Calculated properties

Q: What does r²SCAN give for CoFe2Ir5 in I4/mmm, No. 139?
A: The energy above the convex hull is 51 meV atom⁻¹, the cohesive energy (E_coh) is 6.28 eV/atom, the N(EF) is 0.92 per eV per atom, the band-structure Sommerfeld coefficient γ_band is 17.44 mJ/(mol K²), the density ρ is 17.49 g/cm^3 and the spin-orbit-corrected formation energy per atom is -0.076 eV/atom.

Q: What does r²SCAN give for AuIn3S8Sn2 in R3m, No. 160?
A: The energy above the convex hull is 85 meV atom⁻¹, the cohesive energy (E_coh) is 3.43 eV/atom, the N(EF) is 0.06 per eV per atom, the band-structure Sommerfeld coefficient γ_band is 2.0 mJ/(mol K²), the density ρ is 5.20 g/cm^3 and the spin-orbit-corrected formation energy per atom is -0.513 eV/atom.

Task: estimate the r²SCAN result for GaLa6Mg in I4/mmm, No. 139.
Answer: energy above the convex hull 33 meV atom⁻¹, cohesive energy (E_coh) 3.71 eV/atom, N(EF) 0.82 per eV per atom, band-structure Sommerfeld coefficient γ_band 15.36 mJ/(mol K²) and density ρ 5.69 g/cm^3

Task: estimate the r²SCAN result for Ga2RhTi in Cmcm, No. 63.
Answer: energy above the convex hull 111 meV atom⁻¹, cohesive energy (E_coh) 4.55 eV/atom, N(EF) 0.48 per eV per atom, band-structure Sommerfeld coefficient γ_band 4.56 mJ/(mol K²) and density ρ 7.87 g/cm^3

Q: What does r2SCAN+rVV10 give for BrI7Pu3 in P3m1, No. 156?
A: The energy above the convex hull is 29 meV atom⁻¹, the cohesive energy (E_coh) is 3.54 eV/atom, the N(EF) is 0.96 per eV per atom, the band-structure Sommerfeld coefficient γ_band is 24.9 mJ/(mol K²) and the density ρ is 5.97 g/cm^3.

Task: estimate the r²SCAN result for Hf2N6Sc3Zr in C2/m, No. 12.
Answer: energy above the convex hull 9 meV atom⁻¹, cohesive energy (E_coh) 7.04 eV/atom, N(EF) 0.23 per eV per atom, band-structure Sommerfeld coefficient γ_band 6.4 mJ/(mol K²), density ρ 7.99 g/cm^3 and spin-orbit-corrected formation energy per atom -2.104 eV/atom

Q: What does r²SCAN give for AlIr2SrTi in I-4m2, No. 119?
A: The energy above the convex hull is 85 meV atom⁻¹, the cohesive energy (E_coh) is 5.64 eV/atom, the N(EF) is 0.49 per eV per atom, the band-structure Sommerfeld coefficient γ_band is 5.85 mJ/(mol K²), the density ρ is 9.34 g/cm^3 and the spin-orbit-corrected formation energy per atom is -0.761 eV/atom.

Q: What does r²SCAN give for InNb3 in P4/mmm, No. 123?
A: The energy above the convex hull is 0.0 meV atom⁻¹, the cohesive energy (E_coh) is 5.51 eV/atom, the N(EF) is 0.54 per eV per atom, the band-structure Sommerfeld coefficient γ_band is 5.12 mJ/(mol K²) and the density ρ is 8.67 g/cm^3.

Task: estimate the r²SCAN result for Mn4Pd15Sc in P4/mmm, No. 123.
Answer: energy above the convex hull 5 meV atom⁻¹, cohesive energy (E_coh) 4.38 eV/atom, N(EF) 0.74 per eV per atom, band-structure Sommerfeld coefficient γ_band 34.8 mJ/(mol K²) and density ρ 10.28 g/cm^3

Q: What does r²SCAN give for Al9Gd2Ir3 in Cmcm, No. 63?
A: The energy above the convex hull is 0.0 meV atom⁻¹, the cohesive energy (E_coh) is 5.33 eV/atom, the N(EF) is 0.31 per eV per atom, the band-structure Sommerfeld coefficient γ_band is 10.1 mJ/(mol K²), the density ρ is 8.07 g/cm^3 and the spin-orbit-corrected formation energy per atom is -0.918 eV/atom.

Task: estimate the r²SCAN result for Cu3LaPd2 in P6/mmm, No. 191.
Answer: energy above the convex hull 21 meV atom⁻¹, cohesive energy (E_coh) 4.41 eV/atom, N(EF) 0.23 per eV per atom, band-structure Sommerfeld coefficient γ_band 3.30 mJ/(mol K²) and density ρ 9.03 g/cm^3

Q: What does r2SCAN+U give for Fe7O48P12W in P1, No. 1?
A: The energy above the convex hull is 136 meV atom⁻¹, the N(EF) is 0.19 per eV per atom, the band-structure Sommerfeld coefficient γ_band is 30.6 mJ/(mol K²), the density ρ is 3.28 g/cm^3 and the Fermi-level DOS including spin-orbit effects is 0.19 per eV per atom.